Computed values

PBEsol+DMFT predicts that VPt7 in I4/mmm has an electronic specific heat coefficient C_el/T of 39.104 mJ/(mol K²).
PET-OMat, harmonic, at constant volume, on a structure that the potential relaxed and DFT didn't predicts that hexagonal Y₂Si in P6̄2m, hexagonal has a harmonic phonon heat capacity at 298 K calculated with a machine-learned potential of 71.1 J/(mol K).
r2SCAN+rVV10 gives Dy6FeTe2 in P-62m a phonon contribution to the entropy (T = 50 K) of 69.3 J/(mol K), a phonon contribution to the entropy (T = 100 K) of 178.2 J/(mol K), a phonon contribution to the entropy (T = 200 K) of 319.5 J/(mol K), a phonon contribution to the entropy (T = 298 K) of 405.9 J/(mol K), a phonon contribution to the entropy (T = 600 K) of 560.7 J/(mol K) and a phonon contribution to the entropy (T = 1000 K) of 675.0 J/(mol K).
r2SCAN predicts that orthorhombic Y₃Ru₂Zn₃ in Cmcm, orthorhombic has a hull distance of 48 meV atom⁻¹, a cohesive energy of the solid of 4.02 eV atom⁻¹, an electronic density of states at the Fermi level N(E_F) of 0.57 per eV per atom, a bare Sommerfeld coefficient of 10.72 mJ/(mol K²) and a mass density of 6.89 g/cm^3.
r2SCAN gives tetragonal Na₂HgO₂ in I4/mmm, tetragonal a heat capacity at constant volume (50 K) of 28.0 J/(mol K), a heat capacity at constant volume (100 K) of 62.0 J/(mol K), a heat capacity at constant volume (200 K) of 95.0 J/(mol K), a heat capacity at constant volume (298 K) of 108.0 J/(mol K), a heat capacity at constant volume (600 K) of 120.0 J/(mol K) and a heat capacity at constant volume (1000 K) of 123.0 J/(mol K).
r2SCAN predicts that tetragonal Sr₂MgGa₇ in P4̄m2, tetragonal has a hull distance of 0.0 meV atom⁻¹, a cohesive energy of the solid of 2.99 eV atom⁻¹, an electronic density of states at the Fermi level N(E_F) of 0.22 per eV per atom, a bare Sommerfeld coefficient of 5.2 mJ/(mol K²) and a mass density of 5.33 g/cm^3.
r2SCAN+rVV10 gives Bi3InS6 in R3m a heat capacity at constant volume (50 K) of 91 J/(mol K), a heat capacity at constant volume (100 K) of 165 J/(mol K), a heat capacity at constant volume (200 K) of 220 J/(mol K), a heat capacity at constant volume (298 K) of 235 J/(mol K), a heat capacity at constant volume (600 K) of 246 J/(mol K) and a heat capacity at constant volume (1000 K) of 248 J/(mol K).
PBEsol+DMFT predicts that rhombohedral Sc₂Co₃Ga in R3̄m, rhombohedral has an electronic specific heat coefficient C_el/T of 19.500 mJ/(mol K²).
r2SCAN+rVV10 predicts that C10H8Cl2MnN2 in Pban has a phonon contribution to the entropy (T = 50 K) of 30 J/(mol K), a phonon contribution to the entropy (T = 100 K) of 87 J/(mol K), a phonon contribution to the entropy (T = 200 K) of 189 J/(mol K), a phonon contribution to the entropy (T = 298 K) of 271 J/(mol K), a phonon contribution to the entropy (T = 600 K) of 481 J/(mol K) and a phonon contribution to the entropy (T = 1000 K) of 695 J/(mol K).
r2SCAN predicts that orthorhombic LaMn₅Si₃ in Cmcm, orthorhombic has a hull distance of 65 meV atom⁻¹, a cohesive energy of the solid of 4.20 eV atom⁻¹, an electronic density of states at the Fermi level N(E_F) of 0.55 per eV per atom, a bare Sommerfeld coefficient of 11.70 mJ/(mol K²) and a mass density of 5.52 g/cm^3.
r2SCAN predicts that orthorhombic YIrZn₂ in Pnma, orthorhombic has a hull distance of 36 meV atom⁻¹, a cohesive energy of the solid of 4.13 eV atom⁻¹, an electronic density of states at the Fermi level N(E_F) of 0.48 per eV per atom, a bare Sommerfeld coefficient of 4.52 mJ/(mol K²), a mass density of 9.33 g/cm^3 and a DFT+SOC formation energy of -0.575 eV atom⁻¹.
PBEsol+DMFT predicts that Hf2VSe4Te2 in C2/m (at 6 GPa) has an electronic specific heat coefficient C_el/T of 45.414 mJ/(mol K²).
r2SCAN predicts that tetragonal Ca₂PdCuN in P4/mmm, tetragonal has a hull distance of 94 meV atom⁻¹, a cohesive energy of the solid of 4.00 eV atom⁻¹, an electronic density of states at the Fermi level N(E_F) of 0.08 per eV per atom, a bare Sommerfeld coefficient of 0.90 mJ/(mol K²) and a mass density of 4.92 g/cm^3.
r2SCAN gives BaMg4Pd2 in P42/mnm a hull distance of 10 meV atom⁻¹, a cohesive energy of the solid of 2.90 eV atom⁻¹, an electronic density of states at the Fermi level N(E_F) of 0.40 per eV per atom, a bare Sommerfeld coefficient of 6.58 mJ/(mol K²) and a mass density of 4.65 g/cm^3.
PBEsol+DMFT gives monoclinic MoFe₃B₄ in Cc, monoclinic an electronic specific heat coefficient C_el/T of 56.008 mJ/(mol K²).
r2SCAN predicts that Hf8ON2 in C2/m has a hull distance of 31 meV atom⁻¹, a cohesive energy of the solid of 7.02 eV atom⁻¹, an electronic density of states at the Fermi level N(E_F) of 0.43 per eV per atom, a bare Sommerfeld coefficient of 11.1 mJ/(mol K²), a mass density of 13.28 g/cm^3 and a DFT+SOC formation energy of -1.260 eV atom⁻¹.